{"formula": "TiAuAg2", "sg": "#139", "case": "in the ScAuAg2 lattice", "xc": "PBEsol+DMFT", "electronic heat capacity coefficient γ [mJ/(mol K²)]": 19.884}
{"formula": "Zr2CoNiPb2", "sg": "P-4m2", "xc": "PBEsol+DMFT", "electronic heat capacity coefficient γ [mJ/(mol K²)]": 27.684}
{"formula": "Ta4MoSi3", "sg": "#65", "case": "external pressure of 2 GPa", "xc": "PBEsol+DMFT", "electronic heat capacity coefficient γ [mJ/(mol K²)]": 11.224}
{"formula": "SrNiSiGe2", "sg": "#42", "xc": "PBEsol+DMFT", "electronic heat capacity coefficient γ [mJ/(mol K²)]": 4.315}
{"formula": "LaNiSnSi (001)", "sg": "#63", "case": "t_film = 4.3 Å", "xc": "PBEsol+DMFT", "electronic heat capacity coefficient γ [mJ/(mol K²)]": 10.832}
{"formula": "Co2Fe", "sg": "#15", "xc": "PBEsol+DMFT", "electronic heat capacity coefficient γ [mJ/(mol K²)]": 33.15}
{"formula": "MoN", "sg": "#194", "xc": "PBEsol+DMFT", "electronic heat capacity coefficient γ [mJ/(mol K²)]": 1.858}
{"formula": "TbCo2Si2", "sg": "#139", "xc": "PBEsol+DMFT", "electronic heat capacity coefficient γ [mJ/(mol K²)]": 8.385}
{"formula": "Ru3Al4", "sg": "#166", "xc": "PBEsol+DMFT", "electronic heat capacity coefficient γ [mJ/(mol K²)]": 7.791}
{"formula": "NiPt3S4", "sg": "Fmmm", "xc": "PBEsol+DMFT", "electronic heat capacity coefficient γ [mJ/(mol K²)]": 6.272}
{"formula": "Ti6Pb2O", "sg": "#164", "xc": "PBEsol+DMFT", "electronic heat capacity coefficient γ [mJ/(mol K²)]": 30.690}
{"formula": "HfVSe2Te2", "sg": "#164", "xc": "PBEsol+DMFT", "electronic heat capacity coefficient γ [mJ/(mol K²)]": 38.376}
{"formula": "MnFe", "sg": "#164", "xc": "PBEsol+DMFT", "electronic heat capacity coefficient γ [mJ/(mol K²)]": 8.132}
{"formula": "BaCoSi", "sg": "P4/nmm", "case": "(100) surface, 3.9 Å film", "xc": "PBEsol+DMFT", "electronic heat capacity coefficient γ [mJ/(mol K²)]": 5.418}
{"formula": "Sc4TiCd5", "sg": "#123", "case": "-1% (110) biaxial strain", "xc": "PBEsol+DMFT", "electronic heat capacity coefficient γ [mJ/(mol K²)]": 29.56}
{"formula": "Hf3FeCo2", "sg": "#164", "xc": "PBEsol+DMFT", "electronic heat capacity coefficient γ [mJ/(mol K²)]": 21.786}